First-principles data

## tetragonal La4310, (101) face, outermost layer NiO, subsurface O, NiO, O and La
DFT (r2SCAN) results
vacuum work function: 4.4 eV

## tetragonal LiGaV<sub>4</sub>O<sub>8</sub> (No. 82)
r2SCAN+U results
magnetization M: 0.0 Bohr magnetons per atom